PET-OMAD-S (machine-learned potential) predicts that ZrRhPdCu (space group Pmmm) has a conventional cell volume (4 atoms) of 58.96 Å³.

HSE06 predicts that K₄InCl₅ (space group I4/m) has a conventional cell volume of 646.5 Å³ and a number of formula units Z of 2.

r2SCAN gives Ba₇Al₃N₂ (space group P2/m) a conventional cell volume (Z = 1) of 410.2 Å³.

r2SCAN gives InAuCu₂Sn₈ (space group I4/mmm) a conventional cell volume of 599.8 Å³ and a number of atoms in the cell of 24.

r2SCAN gives Ni₂In₂Sn (space group P3m1) a conventional cell volume (5 atoms) of 88.65 Å³ and a volume per atom of 17.73 Å³.

r2SCAN predicts that Ca₃Y (space group R3̄m) has a conventional cell volume (hexagonal axes) of 483.4 Å³, a number of formula units Z of 3 and a volume per atom of 40.28 Å³.

r2SCAN+D3(BJ) predicts that AlB₃N₄ (space group P6̄m2) has a conventional cell volume of 85.43 Å³ and a number of atoms in the cell of 8.

RPBE predicts that WMoO4 (space group Pnc2) has a conventional cell volume of 135.2 Å³ and a number of atoms in the cell of 12.